First-principles data

GdRhPO (P4/nmm) by HSE06 hybrid DFT => theoretical energy gap 0.00 eV
Ba6Sb3P (P21/c) by r2SCAN+rVV10 => theoretical energy gap 1.11 eV
VMnAs2 (Pmc21) by r2SCAN meta-GGA => theoretical energy gap 0.00 eV
CuPd$_3$F$_9$ (Cc, No. 9) by HSE06 hybrid DFT => theoretical energy gap 2.50 eV
CsTlCu2Br3Cl (P1), +1.2% biaxial strain in the (001) plane by HSE06 hybrid DFT => theoretical energy gap 3.85 eV
olivine-type Cd$_2$GeO$_4$ (Pnma, No. 62) by B3LYP => theoretical energy gap 3.01 eV; vs measured: band gap 3.15 eV (indirect)
Ga4SnSe7 (Pc) by HSE06 hybrid DFT => theoretical energy gap 2.60 eV; vs measured: band gap 2.55 eV (monoclinic, single crystal)
Na4SrF6 (R-3c) by HSE06 hybrid DFT => theoretical energy gap 6.86 eV